Computed values

crystal & space group & case & theory & remark & result \\
\hline
YRh2(111) grown on Mg2Si(111) & - & - & r2SCAN+rVV10 & - & minimum distance across the interface d_min 2.43 angstrom; interfacial dipole energy 0.41 eV \\
intermetallic BaCaZnIn & F-43m & - & DFT (r2SCAN) & - & 400–700 nm absorption cross section per volume of a sphere in water in the small-particle limit 29 μm²/μm³; 700–1350 nm absorption cross section per volume of a sphere in water in the small-particle limit 7.2 μm²/μm³ \\
BN & P-6m2 & - & r2SCAN+rVV10 & - & root-mean-square displacement of B along one axis at 298 K 0.080 angstrom; root-mean-square displacement of N along one axis at 298 K 0.084 angstrom \\
molybdenum arsenide (Mo3As7) & Im-3m & - & DFT (r2SCAN) & - & principal component of the electric field gradient at the molybdenum site -0.83 ×10²¹ V/m²; asymmetry parameter of the electric field gradient at Mo 0.00; size of the Mo NMR quadrupolar coupling CQ 0.443 MHz; highest Mo NQR frequency 0.133 MHz \\
intermetallic SrScZn4 & P6/mmm & - & DFT (r2SCAN) & - & interband ε2 at 3 eV 11; interband ε2 at 5 eV 5.4 \\
CuInZrTeSe2 & Cmcm & - & r2SCAN+rVV10 & has imaginary modes; may be too low, without LO-TO splitting & high-frequency edge of the phonon DOS 234 cm⁻¹ \\
FeSeO4 & Cmcm & - & DFT (r2SCAN) & not the ground state & formation energy per atom -0.95 eV per atom \\
Zr5Si3(0001) on a GaGeTe(0001) substrate & - & - & r2SCAN+rVV10 with HSE06 band edges & this method failed a lab check: a barrier's change between two metals on one substrate & ΦBn 0.91 eV; ΦBp -0.10 eV \\
Ca3S2Te & P-3m1 & -2.25% (0001) biaxial strain & DFT (r2SCAN) & - & frequency of the lowest Γ-point optical mode (negative values denote imaginary frequencies) 98.73 cm⁻¹; average lattice thermal conductivity at 300 K 7.577 W/m·K; κ_lat ⊥ c at 300 K 8.154 W/m·K; κL,c(300 K) 6.423 W/m·K; average κL at 300 K (isotopically pure) 7.863 W/m·K \\
Sr5(AsO4)3(O2) & P63/m & - & DFT (r2SCAN) & - & atomic volume 14.7 A^3/atom \\
Cs2VF6 & Cmcm & - & r2SCAN+U & - & specific heat cv at 298 K 0.452 J/(g K) \\
aluminum tungsten oxide (Al2WO6) & P42/mnm & hole transport & HSE06 with spin–orbit coupling & - & max. power factor/τ (T = 300 K) 5.4 ×10¹⁰ W/(m K² s); max. power factor/τ (T = 600 K) 14 ×10¹⁰ W/(m K² s); max. power factor/τ (T = 900 K) 24 ×10¹⁰ W/(m K² s) \\